First-principles data

DFT (r2SCAN) run on TmNi4P2 (P42/mnm) finished: electron-phonon interaction constant λel-ph = 0.31, Σλ_ν/λ for the three lowest phonon branches (ν = 1–3) = 8 %, Tc (superconducting, no 4f moments) = 0.00 K, superconducting transition temperature from an anisotropic calculation without 4f moments = 0.00 K, γ (with electron-phonon mass enhancement) = 14 mJ/(K² mol of formula units), spin-summed Fermi-level DOS = 0.66 per eV per atom
DFT (r2SCAN) run on CaNiCu2 (R-3m, rhombohedral) finished: electron-phonon interaction constant λel-ph = 0.21, Σλ_ν/λ for the three lowest phonon branches (ν = 1–3) = 29 %, superconducting critical temperature Tc = 0.00 K, superconducting Tc from anisotropic theory = 0.00 K, γ (with electron-phonon mass enhancement) = 4.7 mJ/(K² mol of formula units), spin-summed Fermi-level DOS = 0.41 per eV per atom